- I4/mmm TiAl<sub>3</sub>(112) deposited on Pnma NiGe(001): r²SCAN+rVV10 work of separation per unit area 2.65 J/m^2, minimum distance across the interface d<sub>min</sub> 2.42 angstrom, contact potential across the interface -0.39 eV
- I-42d ZnGeAs<sub>2</sub>(101) deposited on P6<sub>3</sub>mc BeO(10-10): r²SCAN+rVV10 work of separation per unit area 0.45 J/m^2, minimum distance across the interface d<sub>min</sub> 2.04 angstrom, interface dipole potential step ΔV 0.46 eV
- P4<sub>2</sub>/mnm MgF<sub>2</sub>(101) deposited on P4<sub>2</sub>/mnm SnO<sub>2</sub>(101), lattice match 2: r²SCAN+rVV10 work of separation per unit area 2.50 J/m^2, minimum distance across the interface d<sub>min</sub> 1.99 angstrom, interface dipole potential step ΔV -0.976 eV
- P6<sub>3</sub>/mmc Zr<sub>2</sub>InN(0001) deposited on Pbcn FeAl<sub>3</sub>Si<sub>2</sub>(001): r²SCAN+rVV10 work of separation per unit area 3.51 J/m^2, minimum distance across the interface d<sub>min</sub> 2.59 angstrom, contact potential across the interface 0.326 eV
- Fm-3m LuS(100) deposited on Fm-3m MgS(100), lattice match 2: r²SCAN+rVV10 (remark: this method failed a lab check: work of separation) work of separation per unit area 0.439 J/m^2
- Pm-3m TiRu(110) deposited on P2/c ScNbO<sub>4</sub>(110): r²SCAN+rVV10 (remark: this method failed a lab check: work of separation) work of separation per unit area 1.99 J/m^2
- P-3m1 La<sub>2</sub>O<sub>2</sub>S(0001) deposited on C2/m CuNbO<sub>3</sub>(110): r²SCAN+rVV10 work of separation per unit area 1.33 J/m^2, minimum distance across the interface d<sub>min</sub> 1.94 angstrom, interface dipole potential step ΔV -1.73 eV
- P2<sub>1</sub>/c ZrO<sub>2</sub>(11-1) deposited on P2/c GdTaO<sub>4</sub>(11-1): r²SCAN+rVV10 work of separation per unit area 2.27 J/m^2, minimum distance across the interface d<sub>min</sub> 1.91 angstrom, interface dipole potential step ΔV 0.04 eV
- Pnma YF<sub>3</sub>(101) deposited on R-3m CdCl<sub>2</sub>(0001): r²SCAN+rVV10 work of separation per unit area 0.249 J/m^2, minimum distance across the interface d<sub>min</sub> 2.89 angstrom, interface dipole potential step ΔV 0.297 eV
- Im-3m Fe(110) deposited on I4/mmm Sm<sub>2</sub>O<sub>2</sub>Te(103): r²SCAN+rVV10 (remark: this method failed a lab check: work of separation) work of separation per unit area 1.74 J/m^2
- Fm-3m Ag(111) deposited on P-3m1 HfS<sub>2</sub>(0001): r²SCAN+rVV10 (remark: this method failed a lab check: work of separation) work of separation per unit area 0.68 J/m^2
- P6<sub>3</sub>/mmc Zr(10-10) deposited on P4<sub>2</sub>/nmc ZrO<sub>2</sub>(001): r²SCAN+rVV10 (remark: this method failed a lab check: work of separation) work of separation per unit area 2.58 J/m^2